DFT results

When an indium atom occupying a germanium lattice site (5-fold site) in orthorhombic CaPdPtGe₂ (space group Cmme) (site fraction 1/12) is calculated with r2SCAN+SOC, the density of states N(E) averaged over approximately E_F ± 0.4 eV is 0.435 states/eV per atom. We ran AM05 on triclinic BaMg₃Ga₂ (space group P-1) and found that its density of states N(E) averaged over approximately E_F ± 0.4 eV is 0.471 states/eV per atom. We ran rev-vdW-DF2 on D022 titanium trialuminide (space group I4/mmm) and found that its density of states N(E) averaged over approximately E_F ± 0.4 eV is 0.465 states/eV per atom. When a neutral missing iridium atom (site 1 of 2) in hexagonal VCrIr₆ (space group P-6m2) (supercell of 24 atoms) is calculated with HSE06, the density of states N(E) averaged over approximately E_F ± 0.4 eV is 0.446 states/eV per atom. We ran r2SCAN on a lithium atom occupying a magnesium lattice site (site 1 of 2) in tetragonal CaMg₆Y (space group P4/mmm) (site fraction 1/24) and found that its density of states N(E) averaged over approximately E_F ± 0.4 eV is 0.683 states/eV per atom. When a neutral Ti-on-Fe antisite in TiFeCoSn (space group F-43m) (32-atom cell) is calculated with PBEsol (remark: doubtful), the density of states N(E) averaged over approximately E_F ± 0.4 eV is 0.650 states/eV per atom, the electron spin polarization in an energy window around E_F is 31.04 %, the net magnetic moment of the simulation cell (spin only) is 10.02 μB and the maximum atom-resolved spin moment is 1.152 μB. When monoclinic HfTa₂TiO₈ (space group P2/m) is calculated with PBEsol, the density of states N(E) averaged over approximately E_F ± 0.4 eV is 0.403 states/eV per atom, the electron spin polarization in an energy window around E_F is 36.18 % and the maximum atom-resolved spin moment is 0.713 μB. When Bi substituting for Mo in MoReSn2S8 (space group P-6m2) (1 in 4) is calculated with HSE06+D3(BJ) (remark: doubtful: the cells may differ in a second way, such as a distortion that only some of them made, so their differences needn't come from the stated change), the density of states N(E) averaged over approximately E_F ± 0.4 eV is 0.118 states/eV per atom. When hexagonal Sc₃RhPd₂Ga₃ (space group P-62m) is calculated with r2SCAN, the density of states N(E) averaged over approximately E_F ± 0.4 eV is 0.587 states/eV per atom. When C15 LaOs2 (space group Fd-3m) is calculated with HISS, the density of states N(E) averaged over approximately E_F ± 0.4 eV is 0.768 states/eV per atom. We ran r2SCAN on NbWS4 (space group R3m) and found that its density of states N(E) averaged over approximately E_F ± 0.4 eV is 0.354 states/eV per atom. When tetragonal FeAl₅ (space group I4/mcm) is calculated with TM, the density of states N(E) averaged over approximately E_F ± 0.4 eV is 0.607 states/eV per atom. When tetragonal TaNb₃Pd₄ (space group I4/mmm) is calculated with r2SCAN+D3(BJ)-ATM+SOC, the density of states N(E) averaged over approximately E_F ± 0.4 eV is 0.711 states/eV per atom and the enthalpy of mixing ΔH_mix from the P4/mmm end members NbPd and TaPd is -1.528 meV/atom. When Pd2AuSnSb (space group P3m1) is calculated with mBEEF, the density of states N(E) averaged over approximately E_F ± 0.4 eV is 0.384 states/eV per atom. We ran LDA on YNi2Ga (space group P63/mmc) and found that its density of states N(E) averaged over approximately E_F ± 0.4 eV is 0.612 states/eV per atom. When a hafnium atom occupying a calcium lattice site in cubic CaAgCu₄ (space group F-43m) (site fraction 1/4) is calculated with LDA, the density of states N(E) averaged over approximately E_F ± 0.4 eV is 0.462 states/eV per atom. When orthorhombic Cr₄Fe₂AlGa (space group Pmmm) (1/1 superlattice) is calculated with vdW-DF-C09, the density of states N(E) averaged over approximately E_F ± 0.4 eV is 0.822 states/eV per atom. When an antimony atom occupying a selenium lattice site in 2H-tantalum diselenide (site fraction 1/16) is calculated with OFR2 (remark: doubtful: the cells may differ in a second way, such as a distortion that only some of them made, so their differences needn't come from the stated change), the density of states N(E) averaged over approximately E_F ± 0.4 eV is 0.660 states/eV per atom. When tetragonal Y₄InSe₃ (space group I4/mmm) is calculated with r2SCAN+D3(BJ), the density of states N(E) averaged over approximately E_F ± 0.4 eV is 0.275 states/eV per atom. We ran r2SCAN on orthorhombic nickel disilicide (space group Pnnm) and found that its density of states N(E) averaged over approximately E_F ± 0.4 eV is 0.300 states/eV per atom. We ran PBEsol on tetragonal Ga₅AlSn (space group P4/mmm) and found that its density of states N(E) averaged over approximately E_F ± 0.4 eV is 0.393 states/eV per atom. We ran HSE06 on LaCoGe2Si (space group I4mm) and found that its density of states N(E) averaged over approximately E_F ± 0.4 eV is 0.278 states/eV per atom. When a neutral Ag vacancy in Ba2SrAg6 (space group P-31m) (27-atom cell) is calculated with r2SCAN+SOC, the density of states N(E) averaged over approximately E_F ± 0.4 eV is 0.414 states/eV per atom. We ran vdW-DF2 on a neutral La-on-Ru antisite (7-fold site) in La8Ru3Pt2 (space group P-1) (26-atom cell) and found that its density of states N(E) averaged over approximately E_F ± 0.4 eV is 0.961 states/eV per atom. When Fe2PdPtTe8 (space group C2/m) (-1% biaxial strain in the (001) plane) is calculated with PBEsol, the density of states N(E) averaged over approximately E_F ± 0.4 eV is 0.715 states/eV per atom, the electron spin polarization in an energy window around E_F is -38.39 %, the maximum atom-resolved spin moment is 0.962 μB, the strain energy per atom is 1.591 meV/atom and the ⟨σ_∥⟩ (tension positive) is -0.951 GPa. We ran HISS on tetragonal Ca₂RhPt₃Sn₄ (space group P-4m2) and found that its density of states N(E) averaged over approximately E_F ± 0.4 eV is 0.337 states/eV per atom.